Calculated properties

Compound	Symmetry	Functional	Result	lab value
MgNiO(OH)F	P3m1	r2SCAN+U	ρ 3.87 g/cc; energy relative to the most stable decomposition products 31 meV atom⁻¹	-
monoclinic Ba$_{2}$TlTeO$_{6}$	C2/m, No. 12	r2SCAN	ρ 7.41 g/cc; energy relative to the most stable decomposition products 14 meV atom⁻¹; E$_{coh}$ 4.53 eV/atom; electronic density of states at the Fermi level N(E$_{F}$) 0.12 per eV per atom	-
Li3Lu3C2Cl4	P-3m1	r2SCAN	ρ 5.86 g/cc; E$_{coh}$ 4.78 eV/atom	-
Mn3Co20B6	Fm-3m	r2SCAN	ρ 8.23 g/cc; energy relative to the most stable decomposition products 44 meV atom⁻¹; E$_{coh}$ 5.01 eV/atom; electronic density of states at the Fermi level N(E$_{F}$) 0.75 per eV per atom	-
orthorhombic SnLuKO$_{4}$	Pnma, No. 62	r2SCAN+rVV10	ρ 6.96 g/cc; energy relative to the most stable decomposition products -2 meV atom⁻¹; E$_{coh}$ 5.55 eV/atom	-
tetragonal BAlP$_{2}$	P$\bar{4}$m2, No. 115	PBEsol	ρ 2.640 g/cc; mean distance to the closest neighbouring atom 2.110 Å; cell parameter a 3.469 Å; unit-cell parameter c 5.212 Å; mean bond length between the B site and its 4 nearest neighbours 2.042 Å	-
trigonal ScTlSe$_{2}$	P$\bar{3}$m1, No. 164	r2SCAN+rVV10	ρ 6.51 g/cc; energy relative to the most stable decomposition products 26 meV atom⁻¹; E$_{coh}$ 4.42 eV/atom	-
tetragonal ZrMgN$_{2}$	I4$_{1}$/amd, No. 141	r2SCAN	ρ 5.22 g/cc; energy relative to the most stable decomposition products -112 meV atom⁻¹; E$_{coh}$ 5.85 eV/atom	-
monoclinic Fe$_{3}$CuNa$_{2}$O$_{8}$	C2/m, No. 12	r2SCAN	ρ 4.21 g/cc; E$_{coh}$ 4.48 eV/atom; electronic density of states at the Fermi level N(E$_{F}$) 0.12 per eV per atom	-
orthorhombic ZnCsCl$_{3}$	Amm2, No. 38	r2SCAN+rVV10	ρ 3.63 g/cc; energy relative to the most stable decomposition products 17 meV atom⁻¹; E$_{coh}$ 3.12 eV/atom	-
2H-MoTe2	P63/mmc	r2SCAN+D4	ρ 7.51 g/cc; energy relative to the most stable decomposition products -79 meV atom⁻¹	density 7.7 g/cm³
Mg2ZrTl	P4/mmm	r2SCAN	ρ 6.62 g/cc; energy relative to the most stable decomposition products -37 meV atom⁻¹; E$_{coh}$ 2.95 eV/atom; electronic density of states at the Fermi level N(E$_{F}$) 0.42 per eV per atom	-
orthorhombic FeYGeSi	Cmcm, No. 63	r2SCAN	ρ 5.99 g/cc; E$_{coh}$ 4.91 eV/atom; electronic density of states at the Fermi level N(E$_{F}$) 0.273 per eV per atom	-
rhombohedral VAl$_{3}$O$_{6}$	R3, No. 146	r2SCAN+U	ρ 4.24 g/cc; energy relative to the most stable decomposition products 30 meV atom⁻¹	-
rhombohedral CrInS$_{3}$	R3c, No. 161	r2SCAN	ρ 4.49 g/cc; E$_{coh}$ 3.80 eV/atom	-
orthorhombic Ti$_{7}$Hf$_{6}$B$_{16}$	Imm2, No. 44	r2SCAN	ρ 8.31 g/cc; energy relative to the most stable decomposition products 18 meV atom⁻¹; E$_{coh}$ 6.77 eV/atom; electronic density of states at the Fermi level N(E$_{F}$) 0.32 per eV per atom	-
hexagonal MoCrCl$_{6}$	P$\bar{6}$2m, No. 189	r2SCAN+U	ρ 2.80 g/cc; energy relative to the most stable decomposition products 39 meV atom⁻¹	-
MnTlAs	P4/nmm	PBE	ρ 7.58 g/cc; energy relative to the most stable decomposition products 54 meV atom⁻¹; E$_{coh}$ 3.07 eV/atom; electronic density of states at the Fermi level N(E$_{F}$) 0.26 per eV per atom	-
monoclinic TcMnNa$_{2}$O$_{4}$	P2/m, No. 10	r2SCAN+U	ρ 4.82 g/cc; energy relative to the most stable decomposition products 9 meV atom⁻¹	-
hexagonal VPbRbO$_{4}$	P6$_{3}$, No. 173	r2SCAN	ρ 5.06 g/cc; E$_{coh}$ 4.98 eV/atom	-
monoclinic GaUGe	Cc, No. 9	r2SCAN	ρ 9.78 g/cc; energy relative to the most stable decomposition products 54 meV atom⁻¹; E$_{coh}$ 4.44 eV/atom; electronic density of states at the Fermi level N(E$_{F}$) 0.16 per eV per atom	-
SrTbAl4	R-3m	BEEF-vdW	ρ 4.52 g/cc; electronic density of states at the Fermi level N(E$_{F}$) 0.45 per eV per atom	-
hexagonal Ir$_{3}$LaSi$_{2}$	P6/mmm, No. 191	r2SCAN	ρ 12.70 g/cc; electronic density of states at the Fermi level N(E$_{F}$) 0.25 per eV per atom	-
sulvanite-type copper tantalum sulfide	-	r2SCAN+rVV10	ρ 5.13 g/cc; energy relative to the most stable decomposition products -39 meV atom⁻¹; E$_{coh}$ 4.83 eV/atom	-